Computed values

| formula | space group | case | theory | remark | result |
|---|---|---|---|---|---|
| PtGeS4 | P2/m | - | r2SCAN+rVV10 shifted to the HSE06 gap | - | calculated onset above band gap 0.35 eV; onset of direct absorption at 10 per μm 2.36 eV; direct absorption at 589 nm 0.00 per μm; efficiency of an ideal solar cell 0.5 μm thick by direct absorption 15.5 % |
| Sc6Pt5Ga | P2/m | - | r2SCAN | - | interband ε2 (3 eV) 5.3; interband ε2 (5 eV) 16 |
| Ca3Rh | Cmcm | - | r2SCAN+rVV10 | - | interband ε2 (3 eV) 6.5; interband ε2 (5 eV) 2.6 |
| Pr2Nd3PuN6 | #12 | - | HSE06 | 4f levels left out | calculated band gap 0.00 eV |
| FeNi8 | I4/mmm | - | r2SCAN | - | magnetic moment 0.96 μB/atom |
| BAsSe$_{4}$ | I$\bar{4}$ | - | r2SCAN+rVV10 | - | energy above hull 69 meV/atom; cohesive energy 3.43 eV/atom; density 4.67 g/cm³ |
| RhPtGe2 | Pmc21 | - | r2SCAN | - | states at the Fermi level 0.16 per eV per atom |
| Heusler ScAu$_{2}$Al | - | - | r2SCAN | - | highest phonon frequency 264 cm-1; mean phonon frequency 131 cm-1; Debye temperature of the mean phonon frequency 251 K; widest phonon gap 80 cm-1; zero point energy 24.3 meV/atom; isochoric specific heat at 298 K 0.205 J/(g K) |
| stoiberite (Cu$_{5}$V$_{2}$O$_{10}$) | - | - | r2SCAN+U | with a line 90% as strong at 788 cm⁻¹ | frequency of the strongest infrared line 970 cm⁻¹ |
| ordered CdS$_{0.2}$Se$_{0.8}$ | I4/mmm | - | WC | - | calculated band gap 0.00 eV |
| ordered Cd$_{0.25}$Hg$_{0.25}$Zn$_{0.5}$Se | R3m | - | PET-MAD-S 1.6+D3(BJ) (machine-learned potential) | - | lowest optical phonon at the zone centre (negative if imaginary) 21.86 cm⁻¹; mean lattice thermal conductivity at 300 K 1.061 W/(m K); lattice thermal conductivity across the c axis at 300 K 1.418 W/(m K); lattice thermal conductivity along the c axis at 300 K 0.348 W/(m K); mean lattice thermal conductivity at 300 K with a single isotope of each element 1.085 W/(m K) |
| ThAs | Fm$\bar{3}$m | (100) facet, top layer ThAs, then ThAs | r2SCAN+rVV10 | - | tensile surface stress averaged over directions 1.9 N/m |
| La$_{2}$HfIr$_{4}$Ge$_{3}$ | P$\bar{4}$m2 | - | r2SCAN | - | permittivity at 633 nm (ε1) 8.4; permittivity at 633 nm (ε2) 14 |
| BaMoF$_{6}$ | R$\bar{3}$ | - | r2SCAN+U | elastically unstable | elastic constant (C11) 6.4 GPa; elastic constant (C12) 13.9 GPa; elastic constant (C13) 6.2 GPa; elastic constant (C33) 24.2 GPa; elastic constant (C44) 8.6 GPa; elastic constant (C14) -1.0 GPa |
| Ge$_{16}$As$_{11}$Se$_{73}$ glass (at.%) | - | - | r2SCAN+rVV10 | a learned potential made the glass; its conductivities tend to be high | Cahill-Pohl minimum thermal conductivity at 300 K 0.25 W/(m K); Cahill-Pohl minimum thermal conductivity at high temperature 0.25 W/(m K); longitudinal speed of sound 2.11 km/s; transverse speed of sound 1.14 km/s |
| ordered CdSe$_{0.25}$S$_{0.75}$ | Pmn2$_{1}$ | substitutional lithium impurity at the cadmium site ($\mathrm{Li_{Cd}}$), under growth conditions most conducive to the defect, on the 2a site at (0, 0.16, 0) | r2SCAN+rVV10 with HSE06 band edges | further charges may be stable | formation energy with Fermi level in mid gap 0.44 eV |